Simulation summary

Ba(OH)F·H2O in Pm, no spin / r2SCAN+rVV10 / crystallographic density D_x 4.56 g/cm³ / cohesive energy E_c 4.30 eV per atom
magnesium aluminum boride Mg3Al2B2 in P-6m2 / r2SCAN meta-GGA / ΔE_f 0.0 eV per atom
lead copper technetium oxide Pb4Cu3TcO12 in R3 / r2SCAN meta-GGA / total magnetic moment per atom 0.0 Bohr magnetons per atom
Zr6CI12 in R-3 / r2SCAN+rVV10 / ΔE_f -1.1 eV per atom